- NbPb15Te24 (No. 1): r2SCAN+rVV10 E_f -0.3 eV atom⁻¹
- Bi2WO6 (Pca21), Bi vacancy, site 4a at 0.02 0.08 0, in the growth that favours it most: r2SCAN with HSE06 band edges defect formation energy E^f for a mid-gap Fermi level 3.08 eV
- beta-Bi2O3: HSE06 hybrid DFT strong-absorption edge at α = 10 × 10⁴ cm⁻¹ 3.756 eV, reflectivity R(λ = 589 nm) 17.65 %, refractive index at 589 nm 2.449, extinction coefficient k at 589 nm 0.000, refractive index at 193 nm 2.324, extinction coefficient k at 193 nm 1.493; vs experiment: Bi2O3 (P21/c): refractive index 2.45 (at 589 nm)
- Rh2PtGe3 (Pnma): r2SCAN meta-GGA bulk modulus 173 GPa
- Mg2CuNaF8 (No. 65): r2SCAN meta-GGA E_f -3.0 eV atom⁻¹
- Hf2ZnSrN4 (No. 63): r2SCAN+SOC (remark: The undoped crystal's own electrons and holes change the coefficient by 10 μV/K or more up to 10¹⁸ per cm³ at 900 K, and the second set's often at heavier doping and lower temperature too. Those values hang on the gap, and on giving electrons and holes the same relaxation time. r2SCAN usually makes a gap too narrow. HSE06 gives these bands a gap of 1.57 eV) intrinsic electron or hole concentration at 600 K 5.3e+15 per cm³, intrinsic electron or hole concentration at 900 K 2.9e+17 per cm³
- Sr3Sc2IrO9 (P-3m1): HSE06 hybrid DFT calculated bandgap energy 1.6 eV
- KAsS3 (P1), Se substituting for S (2-fold site), 1 in 18: HSE06 hybrid DFT substitution energy E_sub 0.1 eV
- (001)-oriented PtMoTi3 surface (No. 63), 8.8 Å film: EAM (force field) E_surf 1.6 J/m²
- Co2YSiP (No. 107): r2SCAN meta-GGA (remark: metallic, and in good metals electrons carry most of the heat) bulk-to-shear modulus ratio 1.49, longitudinal wave speed c_L 6.83 km s⁻¹, shear sound velocity 4.07 km s⁻¹, Debye velocity 4.50 km s⁻¹, characteristic Debye temperature Θ 555 K, minimum phonon thermal conductivity 1.4 W/m-K
- Al2ErGe2 (No. 164): r2SCAN meta-GGA ħω_ph at 50% of cumulative ρ(77 K) 10 meV
- Pt3SnS8 (No. 10), two-dimensional crystal, 2 layers: r2SCAN+D3(BJ) energy of cleavage 0.4 J/m²
- ZrZn2Al (P4/mmm): GGA-PBEsol magnetic moment 0.0 μB/atom
- Sn2IrY (No. 63): r2SCAN meta-GGA color coordinate L* 76, colour parameter a* 3, CIELAB b* 4, CIELAB chroma C* 5
- TeSe2 (C2): r2SCAN+rVV10 bulk-to-shear modulus ratio 1.63, longitudinal wave speed c_L 2.70 km s⁻¹, shear sound velocity 1.57 km s⁻¹, Debye velocity 1.74 km s⁻¹, characteristic Debye temperature Θ 169 K, minimum phonon thermal conductivity 0.35 W/m-K
- AuCo2Si4 (No. 166): r2SCAN meta-GGA mean atomic volume 14 Å³/atom